Simulation summary

inverse perovskite Ti3InC
functional: PBEsol+DMFT
electronic heat capacity coefficient γ: 9.945 mJ/(mol K²)

trigonal ZrCo2As2 (space group P-3m1, trigonal), keeping the ZrCo2P2 lattice
functional: PBEsol+DMFT
electronic heat capacity coefficient γ: 14.675 mJ/(mol K²)

monoclinic CaNb3O8 (space group Cm, monoclinic)
functional: PBEsol+DMFT
electronic heat capacity coefficient γ: 16.84 mJ/(mol K²)

hexagonal AlNb2B6 (space group P6/mmm, hexagonal)
functional: PBEsol+DMFT
electronic heat capacity coefficient γ: 5.355 mJ/(mol K²)

trigonal V2CrS4Se2 (space group P3m1, trigonal), (0001) in-plane biaxial strain of +2.25%, no out-of-plane cell relaxation
functional: PBEsol+DMFT
electronic heat capacity coefficient γ: 29.268 mJ/(mol K²)

Sr2IrO3, (100) film, about 7 Å thick (on the ordered crystal's own axes), with Cu for the outermost Ir
functional: PBEsol+DMFT
remark: doubtful: the result may have an error that comes from the set-up or the analysis
electronic heat capacity coefficient γ: 4.170 mJ/(mol K²)

trigonal CoNiW2Sb4 (space group P-3m1, trigonal)
functional: PBEsol+DMFT
electronic heat capacity coefficient γ: 10.352 mJ/(mol K²)

tetragonal Ni4SeO3 (space group I-42m, tetragonal)
functional: PBEsol+DMFT
electronic heat capacity coefficient γ: 60.544 mJ/(mol K²)